Task: estimate the DFT-r2SCAN result for Nb32TiBa3O56 in Pm, no. 6.
Answer: net magnetic moment μ 0.00 μB/atom

Q: What does r²SCAN+U give for Mo2CaO4 in Fd-3m, no. 227?
A: The net magnetic moment μ is 0.00 μB/atom.